DFT results

AgAlC4P2N2 [Cmm2] was studied in AM05, where its mean electron mass equals 1.85 electron masses.

Within DFT (r2SCAN), intermetallic MgPtGa2 [Cmcm, no. 63] is found to have a shear modulus of 31.4 GPa, a Young's modulus of 85.8 GPa, a Poisson ratio of 0.37, a density of 8.75 g/cm³, a hydrostatic bulk modulus of 105 GPa and a universal anisotropy index of 2.7.

Within r2SCAN+U, a randomly mixed alloy of Zn(V0.25Fe0.75)2O4 [Fd-3m, no. 227] is found to have a volume of 11 Å³ per atom.

Within r2SCAN+rVV10, the sodium silver osmium chloride Na2AgOsCl8 [P2/m, no. 10] is found to have an energy above hull of 52 meV/atom, a cohesive energy of 3.18 eV/atom, a density of 3.58 g/cm³ and a formation energy with spin-orbit coupling of -1.135 eV/atom.

Within DFT (r2SCAN), Tl3Cd2SbO6 [C2/m, no. 12] is found to have a hole mass (at 18° from c) of 0.45 m_e, a hole mass (along b) of 0.86 m_e and a hole mass (at 18° from the normal to the bc plane) of 2.1 m_e.

Electrons in HfTi2Pd4As4 [Pm] was studied in r2SCAN+SOC (remark: The undoped crystal's own electrons and holes change the coefficient by 10 μV/K or more up to 10²¹ per cm³ at 300 K, up to 10²¹ at 600 K and up to 10²¹ at 900 K, and the second set's often at heavier doping and lower temperature too. Those values, of which some even have their sign reversed, hang on the overlap, and on giving electrons and holes the same relaxation time. r2SCAN can close a real gap. HSE06 gives these bands no gap), where its Seebeck coefficient at 300 K (doping 1e+18 per cm³) equals -4 μV/K, its Seebeck coefficient at 300 K (doping 1e+19 per cm³) equals -5 μV/K, its Seebeck coefficient at 300 K (doping 1e+20 per cm³) equals -13 μV/K and its Seebeck coefficient at 300 K (doping 1e+21 per cm³) equals -38 μV/K.

intermetallic Mg4ZnIn5 [P-1, no. 2] was studied in DFT (r2SCAN), where its elastic constant (C44) equals 15.2 GPa, its elastic constant (C55) equals 16.2 GPa, its elastic constant (C66) equals 18.9 GPa, its elastic constant (C14) equals -3.5 GPa, its elastic constant (C15) equals -2.1 GPa and its elastic constant (C16) equals 4.6 GPa.

a film of Hf(0001) on tetragonal PbTiO3(100) was studied in r2SCAN+rVV10, where its shortest distance across equals 2.06 Å and its interface dipole equals 1.12 eV.

the barium strontium iodide BaSr3I8 [R-3m, no. 166] was studied in r2SCAN+rVV10, where its electrons per atom (filled shells, Ba 5p) equals 6.0, its band centre from the valence band top (filled shells, Ba 5p) equals -12.12 eV, its electrons per atom (filled shells, I 5p) equals 5.7 and its band centre from the valence band top (filled shells, I 5p) equals -1.17 eV.

NiFe2(PO4)2 [P21, no. 4] was studied in r2SCAN+U, where its energy above hull equals 15 meV/atom and its density equals 4.07 g/cm³.

TaNb2B2 [P4/mbm] was studied in DFT (r2SCAN), where its states at the Fermi level per eV per atom of its element (Ta 5d) equals 0.39, its states at the Fermi level per eV per atom of its element (Nb 4d) equals 0.31 and its states at the Fermi level per eV per atom of its element (B 2p) equals 0.083.

Within r2SCAN+rVV10, a sheet of WSnS4 [Cm] (3 layers) is found to have a cleavage energy of 0.3 J/m².

the zirconium tin telluride ZrSnTe3 [Fddd, no. 70] was studied in hybrid DFT (HSE06), where its calculated band gap equals 1.0 eV.

Within HSE06+SOC, holes in Cs2Ni3S4 [P63/mmc] is found to have a Seebeck coefficient at 600 K (doping 1e+18 per cm³) of 692 μV/K, a Seebeck coefficient at 600 K (doping 1e+19 per cm³) of 494 μV/K, a Seebeck coefficient at 600 K (doping 1e+20 per cm³) of 296 μV/K and a Seebeck coefficient at 600 K (doping 1e+21 per cm³) of 110 μV/K.

Within DFT (r2SCAN), the aluminum tantalum nitride AlTa3N4 [Pm-3m, no. 221] (remark: elastically unstable) is found to have an elastic constant (C11) of 606 GPa, an elastic constant (C12) of 167 GPa and an elastic constant (C44) of -6.0 GPa.

Within DFT (r2SCAN), intermetallic VMnPd4 [Pmmm, no. 47] is found to have a calculated band gap of 0.0 eV.

Within DFT (r2SCAN), the vanadium palladium arsenide V6PdAs [Pm-3, no. 200] is found to have a mean Bader charge (V) of 0.56 e, a mean Bader charge (Pd) of -1.83 e and a mean Bader charge (As) of -1.52 e.

Within hybrid DFT (HSE06), the gallium iodide GaI2 [R3c, no. 161] is found to have a calculated least direct gap of 3.07 eV, a calculated band gap with spin-orbit coupling of 2.85 eV and a calculated least direct gap with spin-orbit coupling of 2.96 eV.

intermetallic NbNi9Sn2 [P4/mmm, no. 123] was studied in DFT (r2SCAN), where its bulk modulus equals 198 GPa.

KPH2Cl8 [P-1, no. 2] was studied in r2SCAN+SOC, where its valence spin splitting equals 0.00 meV, its valence spin splitting coefficient α equals 0.00 eV Å, its conduction spin splitting equals 0.00 meV and its conduction spin splitting coefficient α equals 0.00 eV Å.

Within DFT (r2SCAN), the (107) face of intermetallic TiV2Mn2 [I4/mmm, no. 139] is found to have a work function of 4.2 eV.

intermetallic CaZrIr4 [F-43m, no. 216] was studied in DFT (r2SCAN), where its cohesive energy with spin-orbit coupling equals 6.18 eV/atom.

V5CP2 [Pbam, no. 55] was studied in DFT (r2SCAN), where its permittivity at 633 nm (ε1) equals -0.39 and its permittivity at 633 nm (ε2) equals 27.

Within hybrid DFT (HSE06), TeSe3O [P1] (+3% biaxial strain in the (001) plane, other dimensions held) is found to have a calculated smallest direct gap of 1.946 eV.

Hf2SnS4Se2 [P3m1] was studied in rev-vdW-DF2, where its volume equals 23 Å³ per atom.

Within DFT (r2SCAN), TaNb4Mn5 [P4/mmm] is found to have a states at the Fermi level of 0.29 per eV per atom.

Within r2SCAN shifted to the HSE06 gap, the cadmium zinc oxide CdZnO2 [Pmn21, no. 31] is found to have a refractive index at 589 nm (along a) of 2.22, a refractive index at 589 nm (along b) of 2.26 and a refractive index at 589 nm (along c) of 2.21.

Within PET-OMat-S (machine-learned potential), VFe2Al [Fm-3m] (-0.5% biaxial strain in the (001) plane) is found to have a volume of 12 Å³ per atom.

Y3Mg3RhPdCu [P-6, no. 174] was studied in DFT (r2SCAN), where its states at the Fermi level per eV per atom of its element (Y 4d) equals 1.31, its states at the Fermi level per eV per atom of its element (Rh 4d) equals 0.32, its states at the Fermi level per eV per atom of its element (Pd 4d) equals 0.13 and its states at the Fermi level per eV per atom of its element (Cu 3d) equals 0.10.

Within r2SCAN with HSE06 band edges, Li_{Zn} in barium lanthanum zinc oxide BaLa2ZnO5 [I4/mcm, no. 140] is found to have an emission width at 300 K (electron capture at charge 0) of 0.68 eV.

TiCuSi [Pnma] was studied in DFT (r2SCAN), where its resistivity at 300 K (a) equals 30 μΩ cm, its resistivity at 300 K (b) equals 60 μΩ cm and its resistivity at 300 K (c) equals 53 μΩ cm.

Within r2SCAN+rVV10 with HSE06 band edges, Mo_{W} in tungsten molybdenum selenide WMoSe4 [P-6m2, no. 187] (optimal growth conditions for forming the defect) is found to have a formation energy with Fermi level in mid gap of -0.06 eV.